Q: What does r²SCAN give for Ni6Zn5Si (Immm)?
A: The minimum nickel–silicon bond distance d_min is 2.36 angstrom and the minimum nickel–zinc bond distance d_min is 2.44 angstrom.

Task: estimate the r²SCAN+U result for ZnMn(CO3)2 (R-3, No. 148).
Answer: root mean square atomic displacement (Zn, ∥ c, 298 K) 0.087 angstrom, rms displacement of Zn perpendicular to c at 298 K 0.080 angstrom, root mean square atomic displacement (Mn, ∥ c, 298 K) 0.084 angstrom, rms displacement of Mn perpendicular to c at 298 K 0.081 angstrom, root mean square atomic displacement (C, ∥ c, 298 K) 0.081 angstrom and rms displacement of C perpendicular to c at 298 K 0.072 angstrom

As measured, CaAl2Ge2O8 (phase not stated) has a refractive index of 1.647 (at 589 nm, greatest principal value).
Q: What does r²SCAN shifted to the HSE06 gap give for CaAl2Ge2O8 (P-3)?
A: The n_∞ is 1.62, the ε_inf is 2.61, the index of refraction at 589 nm is 1.63, the zero-frequency electronic birefringence Δn(0) is 0.001, the double refraction for 589 nm light is 0.001 and the Abbe value is 60.

Q: What does Boltzmann equation in r²SCAN+rVV10, with Si's mass set to 118.7 give for Ag2ZnSiTe4 (I-4, No. 82) (temperature: 300, mass of: Si, mass: 118.7)?
A: The average lattice thermal conductivity at 300 K (BTE, r2SCAN) with the atomic mass of one element changed is 1.16 W/mK, the maximum directional κ_L at 300 K from the r2SCAN phonon Boltzmann transport equation with one element's mass modified is 1.18 W/mK, the κ_lat along the lowest-conductivity axis (T = 300 K, BTE, r²SCAN, mass of one atomic species changed) is 1.11 W/mK, the r2SCAN-BTE phonon thermal conductivity anisotropy factor (highest/lowest direction) at 300 K after changing the atomic mass of one element is 1.06, the κ_lat (avg., isotopically pure, 300 K, r2SCAN-BTE, mass of one element modified) is 1.16 W/mK and the mean fractional linewidth ⟨Γ/ω⟩ at T = 300 K from the phonon BTE (r2SCAN, one element assigned a different mass) is 3.90 %.

Q: What does GGA-PBEsol give for Ag2Ga2S3Te (C2, No. 5) (-1.5% biaxial strain in the (010) plane) (remark: without LO-TO splitting)?
A: The maximum zone-center phonon frequency (no LO-TO splitting) is 343 cm⁻¹.

Q: What does r²SCAN give for a nickel interstitial (Ni_i) in O-Zr glass (33.3 at.% Zr, balance O) (mean over sites) (remark: the same calculation in HSE06 failed its lab check; a learned potential made the glass)?
A: The (3+/2+) triple donor level above the valence band is 0.46 eV, the (2+/+) double donor level above the valence band is 2.14 eV and the (+/0) donor level above the valence band is 2.99 eV.

Q: What does r²SCAN give for K5SbO5 (C2)?
A: The formation energy from the elements is -1.57 eV per atom.

Task: estimate the r²SCAN result for Mg2InGa (P4/mmm, No. 123).
Answer: λ_dip (reflectance) 700 nm and reflectance at the dip 66 %

Q: What does r²SCAN shifted to the HSE06 gap with spin–orbit coupling give for Cs2YbFe(CN)6 (Fm-3m, No. 225)?
A: The n_∞ is 1.83, the ε_inf is 3.36, the index of refraction at 589 nm is 2.17, the threshold energy for direct absorption of 1 per micrometer is 2.17 eV, the theoretical absorption onset energy minus bandgap is 0.02 eV and the threshold energy for direct absorption of 10 per micrometer is 2.29 eV.

Task: estimate the r²SCAN result for NaCr2CmO8 (I-4m2, No. 119).
Answer: conduction-band effective mass parallel to the ab plane 1.3 m0 and c-axis electron effective mass 1.3 m0

Task: estimate the r²SCAN result for Zr5Pb3Sb (P6_3/mcm, No. 193) (remark: metallic, and in good metals electrons carry most of the heat).
Answer: bulk/shear modulus ratio 1.67, longitudinal wave speed c_L 4.44 km/s, transverse speed of sound 2.56 km/s, mean sound velocity v_m 2.84 km/s, characteristic Debye temperature Θ 297 K and minimum phonon thermal conductivity 0.65 W/mK

Q: What does r²SCAN give for the (001) surface of TmRuGe (Pnma) (ending in Tm over Ge)?
A: The workfunction is 2.95 eV.